First-principles data

Task: estimate the PET-OMAD-S (machine-learned potential) result for CaAg2Te2 (calcium silver telluride) [P-3m1].
Answer: S_298.15 238.45 J/(mol K)

Q: What does PET-OMAD-S (machine-learned potential) give for LaAlSi (lanthanum aluminum silicide) [I4_1md]?
A: The lowest q = 0 optical phonon frequency ν_opt (minus sign if imaginary) is 95.52 1/cm, the direction-averaged CLTE at 300 K is 11.76 10⁻⁶/K, the α_⊥c(300 K) is 15.78 10⁻⁶/K, the linear thermal expansivity along c at 300 K is 3.728 10⁻⁶/K, the Grüneisen constant γ at 300 K is 1.625 and the heat capacity at constant pressure (300 K) is 69.54 J/(mol K).

Q: What does r²SCAN give for K2Os3O5Cl7 [C2/c]?
A: The E_hull is 0.0 meV per atom, the cohesive energy (E_coh) is 4.14 eV/atom, the DOS at the Fermi level is 0.09 per eV per atom, the γ_band is 3.7 mJ/(mol K²), the crystallographic density D_x is 4.64 g/cm³ and the energy of formation including the spin-orbit interaction is -1.248 eV/atom.

Q: What does r2SCAN+rVV10 give for Ba4Cu [Cmce]?
A: The E_hull is 35 meV per atom, the cohesive energy (E_coh) is 2.58 eV/atom, the DOS at the Fermi level is 0.81 per eV per atom, the γ_band is 9.55 mJ/(mol K²) and the crystallographic density D_x is 3.79 g/cm³.

Task: estimate the r²SCAN result for VCo15Ni4 [P4/mmm].
Answer: E_hull 50 meV per atom, cohesive energy (E_coh) 4.71 eV/atom, DOS at the Fermi level 0.85 per eV per atom, γ_band 40.0 mJ/(mol K²) and crystallographic density D_x 9.01 g/cm³

Task: estimate the r²SCAN result for AgGaS2 [Cc].
Answer: lowest q = 0 optical phonon frequency ν_opt (minus sign if imaginary) 32.59 1/cm, direction-averaged CLTE at 300 K 6.230 10⁻⁶/K, Grüneisen constant γ at 300 K 0.724, heat capacity at constant pressure (300 K) 91.20 J/(mol K) and S_298.15 137.12 J/(mol K)
Measurements on AgGaS2 (I-42d) find a heat capacity of 97.6 J/(mol K) (292 K) and a standard entropy of 145.1 J/(mol K) (298 K, EMF). Measurements on AgGaS2 (chalcopyrite, I-42d) find a linear thermal expansion coefficient of 3.33 10⁻⁶/K (301 K, average over axes, X-ray powder diffraction).

Task: estimate the r2SCAN+rVV10, harmonic, at constant volume result for Li2BeSiO4 [Pc] (element: Li).
Answer: harmonic heat capacity C_V at 298 K (r2SCAN) 120.8 J/(mol K)

Q: What does r2SCAN+U+rVV10 give for Rb4MnBr6 (rubidium manganese bromide) [R-3c]?
A: The lattice vibrational entropy at 50 K is 114 J/(mol K), the lattice vibrational entropy at 100 K is 258 J/(mol K), the lattice vibrational entropy at 200 K is 434 J/(mol K), the lattice vibrational entropy at 298 K is 541 J/(mol K), the lattice vibrational entropy at 600 K is 732 J/(mol K) and the lattice vibrational entropy at 1000 K is 871 J/(mol K).